Calculated properties

Within DFT-r2SCAN, Ti2PtCu3 [Fddd, no. 70] is found to have an energy above hull of 69 meV/atom, a cohesive energy of 4.80 eV/atom, a states at Fermi level of 0.44 per eV per atom, an unenhanced Sommerfeld coefficient of 6.18 mJ/(mol K²), a density of 9.69 g/cm³ and a formation energy with spin-orbit coupling of -0.344 eV/atom.

Within DFT-r2SCAN, Hf2FePd [P4/mmm, no. 123] is found to have an energy above hull of 44 meV/atom, a cohesive energy of 5.79 eV/atom, a states at Fermi level of 0.55 per eV per atom, an unenhanced Sommerfeld coefficient of 5.20 mJ/(mol K²), a density of 12.69 g/cm³ and a formation energy with spin-orbit coupling of -0.422 eV/atom.

Within DFT-r2SCAN, Y3AgIn5 [P-62m, no. 189] is found to have an energy above hull of 10 meV/atom, a cohesive energy of 3.59 eV/atom, a states at Fermi level of 0.45 per eV per atom, an unenhanced Sommerfeld coefficient of 9.54 mJ/(mol K²) and a density of 7.09 g/cm³.

ZrMn6Ge5Sb [P-6m2] was studied in DFT-r2SCAN, where its energy above hull equals 66 meV/atom, its cohesive energy equals 3.85 eV/atom, its states at Fermi level equals 0.35 per eV per atom, its unenhanced Sommerfeld coefficient equals 10.5 mJ/(mol K²), its density equals 7.82 g/cm³ and its formation energy with spin-orbit coupling equals -0.233 eV/atom.

Within DFT-r2SCAN, Ta5CrFe4 [P4/mmm, no. 123] is found to have an energy above hull of 49 meV/atom, a cohesive energy of 6.22 eV/atom, a states at Fermi level of 0.58 per eV per atom, an unenhanced Sommerfeld coefficient of 13.8 mJ/(mol K²), a density of 13.61 g/cm³ and a formation energy with spin-orbit coupling of -0.042 eV/atom.

Within DFT-r2SCAN, Pd8GaAl2 [Immm, no. 71] is found to have an energy above hull of 42 meV/atom, a cohesive energy of 4.50 eV/atom, a states at Fermi level of 0.30 per eV per atom, an unenhanced Sommerfeld coefficient of 7.7 mJ/(mol K²) and a density of 9.91 g/cm³.

Sr4Cu2Al3 [C2/m] was studied in DFT-r2SCAN, where its energy above hull equals 73 meV/atom, its cohesive energy equals 3.02 eV/atom, its states at Fermi level equals 0.57 per eV per atom, its unenhanced Sommerfeld coefficient equals 12.06 mJ/(mol K²) and its density equals 3.65 g/cm³.

Within DFT-r2SCAN, Pu2TeF4 [R-3m, no. 166] is found to have an energy above hull of 13 meV/atom, a cohesive energy of 5.28 eV/atom, a states at Fermi level of 0.11 per eV per atom, an unenhanced Sommerfeld coefficient of 1.82 mJ/(mol K²), a density of 9.58 g/cm³ and a formation energy with spin-orbit coupling of -3.486 eV/atom.